{"compound": "Rb3La2YTe6", "space_group": "No. 12", "method": "r²SCAN+rVV10", "cell volume [Å³]": 941.8, "number of atoms in the cell": 24}